Simulation summary

formula, symmetry, functional, remark, result
rhombohedral LiSbSe₂, "R3̄m, rhombohedral", PET-OMat-S (machine-learned potential), -, "cell volume (hexagonal axes, Z = 3) 281.9 Å³"
ZrNbTi2Si4, Pm, r²SCAN+SOC, -, volume of the unit cell 125.2 Å³; number of atoms in the cell 8
Mo6IrRh, Pm-3, DFT-r2SCAN, -, unit-cell volume 122.1 Å³; number of formula units Z 1
orthorhombic Ga₄Sb₂O₉, "Pbam, orthorhombic", DFT-r2SCAN, -, cell volume V (Z = 2) 383.7 Å³
Ca2GdYLi4Pb4, C2/m, DFT-r2SCAN, -, conventional cell volume 604.9 Å³; number of formula units Z 2
EuCu2Si2, I4/mmm, PET-OMat-S (machine-learned potential), -, conventional cell volume (Z = 2) 166.7 Å³
Cs2Ba2Mg7Ga4F24, Fd-3m, DFT-r2SCAN, -, volume of the unit cell 4387 Å³; number of formula units Z 8
triclinic WTaLiN₄, "P1̄, triclinic", DFT-r2SCAN, -, volume of the unit cell 353.1 Å³; number of formula units Z 4
orthorhombic AlGa₂Au₃, "Pmmn, orthorhombic", MACE-MPA-0 (machine-learned potential), -, unit-cell volume (12 atoms) 212.8 Å³; volume per atom 17.74 Å³
tetragonal TiNbSr₂O₆, "P4/mmm, tetragonal", SevenNet-l3i5 (machine-learned potential), -, unit cell volume (10 atoms) 130.2 Å³
tetragonal CoMn, "P4/mmm, tetragonal", revTPSS, -, volume of the unit cell 21.28 Å³; number of formula units Z 1
tetragonal Cu₃Ti₂, "P4/nmm, tetragonal", DFT-PBEsol, -, unit cell volume 133.0 Å³; number of atoms in the cell 10; volume per atom 13.30 Å³
trigonal GeSn₁₁, "P31m, trigonal", PET-OMAD-S (machine-learned potential), -, unit-cell volume (12 atoms) 404.2 Å³
LiCu2Zn2Ga, P-3m1, DFT-r2SCAN, -, unit cell volume 76.68 Å³; number of atoms in the cell 6
orthorhombic silver indium selenide, -, DFT-HSE06, -, unit-cell volume (Z = 4) 452.9 Å³
tetragonal SnGeSe₄, "I4̄, tetragonal", WC, doubtful: it relaxed to a cell whose proportions differ from the given one's by over 8%, unit cell volume 339.7 Å³; number of atoms in the cell 12